Ag<sub>2</sub>B (space group P6<sub>3</sub>/mmc, #194)
functional: rMS-RPBEl
conventional cell volume (Z = 2): 84.49 Å³
volume per atom: 14.08 Å³

Cs<sub>3</sub>P<sub>2</sub> (space group C2/c, #15)
functional: r2SCAN+rVV10
conventional cell volume: 746.4 Å³
number of atoms in the cell: 20

stolzite (PbWO<sub>4</sub>)
functional: SevenNet-l3i5 (machine-learned potential)
conventional cell volume: 378.6 Å³
number of atoms in the cell: 24

Ta<sub>2</sub>CSe<sub>2</sub> (space group C2/m, #12)
functional: r2SCAN+D3(BJ)
conventional cell volume: 172.8 Å³
number of formula units Z: 2

HfRh3B (space group Pm-3m)
functional: r2SCAN
conventional cell volume (5 atoms): 68.66 Å³

Si<sub>11</sub>C (space group Cm, #8)
functional: PBEsol
conventional cell volume: 436.1 Å³
number of formula units Z: 2
volume per atom: 18.17 Å³

HfSSe (space group P3m1, #156)
functional: rev-vdW-DF2
conventional cell volume (3 atoms): 70.72 Å³

W<sub>3</sub>SbSe<sub>5</sub> (space group Cm, #8)
functional: r2SCAN+rVV10
conventional cell volume (Z = 6): 1146 Å³